First-principles data

| crystal | space group | system | theory | remark | result |
|---|---|---|---|---|---|
| CSc<sub>3</sub> | No. 193 | - | DFT (r2SCAN) | - | density of states within about 0.2 eV of the Fermi level 1.481 states/eV per atom |
| CCaCo | No. 2 | - | DFT (r2SCAN) | - | magnetisation 0.063 T; spin polarisation at Fermi level 74 % |
| ordered Mg<sub>0.5</sub>Cd<sub>0.5</sub>Te | No. 122 | lithium atom occupying a cadmium lattice site | r2SCAN+rVV10 with HSE06 band edges | further charges may be stable | zero phonon line (electron capture at charge 0) 2.08 eV; relaxation energy (electron capture at charge 0) 0.52 eV; mean phonon energy (electron capture at charge 0) 21 meV; lower bound on the Huang Rhys factor (electron capture at charge 0) 24.4; classical barrier to nonradiative capture (electron capture at charge 0) 1.18 eV; emission peak if radiative (electron capture at charge 0) 1.56 eV |
| CoSiSm | No. 129 | - | DFT (LDA) | - | net moment 1.98 μB/atom |
| Rh<sub>2</sub>RuTe<sub>6</sub> | No. 62 | - | r2SCAN+rVV10 | - | density 8.43 g/cm³; energy above competing phases 9 meV/atom; cohesive energy 4.16 eV/atom; states at Fermi level 0.27 per eV per atom |
| La3Au7Si4 | C2/m | - | DFT (r2SCAN) | - | reflectance (450 nm) 53 %; reflectance (550 nm) 55 %; reflectance (633 nm) 56 %; reflectance (650 nm) 57 % |
| (110)-oriented Al<sub>2</sub>B<sub>2</sub>CoMn<sub>2</sub> surface | No. 65 | Al termination above B | DFT (r2SCAN) | - | work function 4.39 eV |
| AlCs<sub>3</sub>Ge<sub>2</sub>O<sub>7</sub> | No. 15 | CB electrons | r2SCAN + spin-orbit coupling | - | Seebeck coefficient at 600 K (doping 1e+18 per cm³) -474 μV/K; Seebeck coefficient at 600 K (doping 1e+19 per cm³) -279 μV/K; Seebeck coefficient at 600 K (doping 1e+20 per cm³) -110 μV/K |
| (001)-oriented In<sub>2</sub>LaPd surface | No. 63 | film 18.7 angstroms in thickness | DFT (r2SCAN) | - | surface energy 1.05 J/m2 |
| AcInTe<sub>2</sub> | No. 166 | - | r2SCAN+rVV10 shifted to the HSE06 gap | - | theoretical onset above band gap 1.00 eV; onset of direct absorption at 10 per μm 2.73 eV; direct absorption at 589 nm 2.1 per μm; efficiency of an ideal solar cell 0.5 μm thick by direct absorption 10.1 % |
| cubic BH<sub>4</sub>Rb | No. 216 | - | BEEF-vdW | - | volume 15.1 Å³/atom |
| zircon-type AsO<sub>4</sub>Sc | - | scandium-site vacancy, under the most favorable growth conditions for the defect | r2SCAN with HSE06 band edges | further charges may be stable | formation energy with Fermi level in mid gap 3.36 eV |
| Be<sub>2</sub>F<sub>8</sub>K<sub>2</sub>Pb | No. 166 | valence-band holes | r2SCAN + spin-orbit coupling | The holes are so heavy that they may hop rather than move in bands, which the calculation assumes | Seebeck coefficient at 300 K (doping 1e+18 per cm³) 786 μV/K; Seebeck coefficient at 300 K (doping 1e+19 per cm³) 588 μV/K; Seebeck coefficient at 300 K (doping 1e+20 per cm³) 389 μV/K; Seebeck coefficient at 300 K (doping 1e+21 per cm³) 187 μV/K |
| Ag<sub>3</sub>Al<sub>4</sub>Ba<sub>2</sub>Ge | No. 115 | - | DFT (r2SCAN) | - | theoretical band gap 0.00 eV |
| Ga<sub>3</sub>La<sub>3</sub>Zn | No. 12 | - | DFT (r2SCAN) | - | electrons per atom (filled shells, La 5d) 2.1; band centre from the Fermi level (filled shells, La 5d) -1.66 eV; electrons per atom (filled shells, La 4f) 0.1; band centre from the Fermi level (filled shells, La 4f) -1.04 eV; electrons per atom (filled shells, Zn 3d) 9.9; band centre from the Fermi level (filled shells, Zn 3d) -7.25 eV |
| Au<sub>4</sub>Ba<sub>2</sub>BiSn<sub>3</sub> | No. 115 | - | DFT (r2SCAN) | - | energy of formation -0.62 eV/atom |
| C<sub>20</sub>H<sub>22</sub>N<sub>4</sub>O<sub>6</sub> | No. 2 | - | r2SCAN+rVV10 | - | electron density of states mass 11 m_e; effective density of conduction states at 300 K 8.6e+20 per cm³; distance to the next conduction band 0.01 eV; hole mass 4.1 m_e; hole density of states mass 4.2 m_e; effective density of valence states at 300 K 2.1e+20 per cm³ |
| AgCdInSe3 | Cm | - | r2SCAN + spin-orbit coupling | The undoped crystal's own electrons and holes change the coefficient by 10 μV/K or more up to 10¹⁸ per cm³ at 300 K, up to 10¹⁹ at 600 K and up to 10²⁰ at 900 K, and the second set's often at heavier doping and lower temperature too. Those values, of which some even have their sign reversed, hang on the gap, and on giving electrons and holes the same relaxation time. r2SCAN usually makes a gap too narrow. HSE06 gives these bands a gap of 0.71 eV | undoped Seebeck coefficient (third, 300 K) -346 μV/K; undoped Seebeck coefficient (third, 600 K) -213 μV/K; undoped Seebeck coefficient (third, 900 K) -181 μV/K |
| BCrTa | No. 62 | - | DFT (r2SCAN) | - | unscreened plasma energy of free electrons 3.38 eV; least unscreened plasma energy over polarisations 2.99 eV; lowest plasmon 23.01 eV; sunlight absorbed by an opaque piece 43 %; daylight through a 10 nm film 19 %; width of hyperbolic range 0.00 eV |
| W4S3Se5 | P3m1 | +1.2% biaxial strain in the (0001) plane | r2SCAN+D3(BJ) | - | theoretical band gap 0.38 eV |
| D019 InNi<sub>3</sub> | - | - | AM05 | - | net moment 0.11 μB/atom |
| B<sub>2</sub>O<sub>4</sub>Zn | No. 15 | 300 K | DFT (r2SCAN) | - | cubic forces at classical thermal displacements percent of harmonic 11; four phonon percent of heat carrying phonons scattering 15; tunnelling percent of conductivity 6 |
| Co2Rh | Cm | - | DFT (r2SCAN) | - | elastic constant (C44) 103 GPa; elastic constant (C55) 96.1 GPa; elastic constant (C66) 100 GPa; elastic constant (C15) -24.7 GPa; elastic constant (C25) 32.0 GPa; elastic constant (C35) 14.3 GPa |
| CrMo<sub>2</sub>W<sub>6</sub> | No. 69 | - | DFT (r2SCAN) | - | nearest neighbours (W–Cr) 2.69 Å; nearest neighbours (W–Mo) 2.69 Å |